DFT results

RbBaUSe4 (I4mm) | r2SCAN+rVV10 | electron effective mass: 3.70 m_e
VZn2BiO6 (P-1, triclinic), temperature: 900, bands: hse06, doping: 19 | Boltzmann transport at a constant relaxation time (r2SCAN's bands fitted to HSE06's, with spin-orbit coupling) | Seebeck coefficient with 10¹⁹ holes per cm³ at 900 K from the bands alone: 572 μV/K | conductivity mass with 10¹⁹ holes per cm³ at 900 K: 3.94 mₑ | complexity factor with 10¹⁹ holes per cm³ at 900 K: 0.6 | peak power factor with holes at 900 K for 10 fs: 20.7 μW/(cm K²) | peak power factor with holes at 900 K for 10 fs along the best axis: 27.0 μW/(cm K²) | ratio of the best axis's peak power factor with holes at 900 K to the worst axis's at that doping: 2.3
RbNaHg2I6 (R3) | r2SCAN+rVV10 | formation energy: -0.79 eV/atom
NiCaGe2 (Cmcm, orthorhombic) | r2SCAN | density of states within about 0.2 eV of the Fermi level: 0.419 states/eV per atom | shear modulus (Hill average): 42.57 GPa | Young's modulus (Hill average): 109.5 GPa | Poisson's ratio (Hill average): 0.286 | longitudinal speed of sound in a polycrystal: 5.053 km/s | transverse speed of sound in a polycrystal: 2.766 km/s
P42/mnm TiO2(110) on P42/mnm MgF2(110) | r2SCAN+rVV10 | work of separation: 1.74 J/m² | shortest distance across: 2.03 Å | interface dipole: -0.421 eV
Sc2VRh5B2 (P4/mbm), neutral Sc-on-Rh antisite (14-fold site), 40-atom cell, from the pure elements | HSE06 (remark: doubtful: it includes the strain energy of another functional's geometry) | formation energy: 2.18 eV
C16H15NO (P1, triclinic) | r2SCAN+rVV10 | shear modulus: 4.4 GPa | Young's modulus: 11.7 GPa | Poisson ratio: 0.33 | density: 1.34 g/cm³ | hydrostatic bulk modulus: 10.4 GPa | universal anisotropy index: 3.9
L12 Al3Sc | PBEsol | phonon-limited resistivity at 300 K along the best direction: 6.33 μΩ cm | ratio of the highest to the lowest resistivity by direction: 1.00 | phonon-limited resistivity at 77 K by Ziman's formula: 0.47 μΩ cm | rise of the phonon-limited resistivity with temperature at 300 K: 0.410 % per K | Drude lifetime of the electrons at 300 K: 23.3 fs | plasma energy in PBEsol: 5.77 eV
CuRuW (I4mm, tetragonal), ε_biax = +1% in the (110) plane | r2SCAN | lattice constant a: 3.142 Å | lattice constant c: 8.482 Å | density: 13.82 g/cm³ | mean distance to the nearest neighbour: 2.611 Å | shortest distance from W to its first shell of neighbours: 2.604 Å | longest distance from W to its first shell of neighbours: 3.142 Å
NbP(001)/ThSe(100) junction | r2SCAN+rVV10 | shortest distance across: 2.57 Å
AcSbS3 (P2_1/m, monoclinic) | HSE06 | calculated band gap: 2.54 eV
melt-quenched amorphous Se-Ge-S (36 at.% Ge and 22 at.% S, balance Se) | r2SCAN+rVV10 (remark: a learned potential made the glass; this method failed its lab check; its conductivities tend to be low) | Allen-Feldman thermal conductivity (100 K): 0.142 W/(m K) | Allen-Feldman thermal conductivity (150 K): 0.154 W/(m K) | Allen-Feldman thermal conductivity (200 K): 0.160 W/(m K) | Allen-Feldman thermal conductivity (250 K): 0.163 W/(m K) | Allen-Feldman thermal conductivity (400 K): 0.166 W/(m K) | Allen-Feldman thermal conductivity (500 K): 0.167 W/(m K)
Al12Zn4Ca14O35 (F23, cubic) | r2SCAN | electron effective mass: 0.42 m_e
Rh3V (Pm-3m, cubic) | LDA | density of states within about 0.2 eV of the Fermi level: 0.610 states/eV per atom | mean Fermi velocity: 4.805 10⁵ m/s
In2B4PSb5 (Cm, monoclinic) | LDA | calculated band gap: 0.00 eV
CuSiSO2 (Pmc2_1, orthorhombic) | TM (remark: doubtful: it includes the strain energy of another functional's geometry) | formation energy: -1.35 eV/atom